Computed values

Formula & Symmetry & Functional & Remark & Result \\
\hline
TiMn2Ga3 & Cmmm, no. 65 & DFT-r2SCAN & other calculations of this phase find no net moment & total magnetic moment per formula unit 6.27 μB \\
AlTi2O5 & Cmcm, no. 63 & HSEsol & - & magnetic moment per formula unit 0.00 μB \\
Ba2Ag2CoO2Se2 & I4/mmm & DFT-HSE06 & other calculations of this phase find no net moment & magnetic moment per formula unit 3.00 μB \\
Sr2MnCdO2Se2 & Cm, no. 8 & DFT-r2SCAN & - & magnetic moment per formula unit 0.00 μB \\
zircon-type YCrO4 & - & r2SCAN+U & - & total magnetic moment 1.00 μB per formula unit \\
Y4Sc5Zr2Rh9B16 & P6/mmm & DFT-r2SCAN & - & magnetic moment 0.00 μB/formula unit \\
RbNbMoO6 & P2, no. 3 & DFT-r2SCAN & - & total spin moment 0.00 μB per formula unit \\
Zr2AlC MAX phase & P63/mmc & DFT-r2SCAN & - & magnetic moment 0.00 μB per formula unit \\
Pt4NiCu5 & C2/m, no. 12 & optPBE-vdW & - & magnetic moment per formula unit 0.35 μB \\
FeCrO(PO4) & C2/c, no. 15 & r2SCAN+U & - & total magnetic moment per formula unit 0.00 μB \\
SnVO3F & Pnma & r2SCAN+rVV10 & - & total magnetic moment 0.00 μB per formula unit \\
BaBeGeO4 & P3 & DFT-r2SCAN & - & magnetic moment per formula unit 0.00 μB \\
Ag2HgO2 & C2/c & DFT-HSE06 & - & magnetic moment per formula unit 0.00 μB \\
NbFe6P4 & P-6m2, no. 187 & DFT-r2SCAN & - & net magnetic moment 0.00 μB/formula unit \\
Tl4CuTe3 & I4/mcm, no. 140 & r2SCAN+rVV10 & - & net moment per formula unit 0.00 μB \\
NbFe6Ge6 & P6/mmm & DFT-r2SCAN & - & net moment per formula unit 0.00 μB \\